Calculated properties

NbCo2B2 (I4/mmm, no. 139) was studied in WC, where its cell volume V equals 95.02 Å³ and its number of atoms in the cell equals 10.

Within r²SCAN, GaF (Pbcm, no. 57) is found to have a cell volume V (8 atoms) of 137.8 Å³ and a volume per atom of 17.22 Å³.

ZrNbN2 (P4/mmm) was studied in SevenNet-l3i5 (machine-learned potential), where its cell volume V (4 atoms) equals 46.46 Å³.

Within PET-OMAD-S (machine-learned potential), defect chalcopyrite CdAl2Te4 (I-4) is found to have a cell volume V (14 atoms) of 442.9 Å³.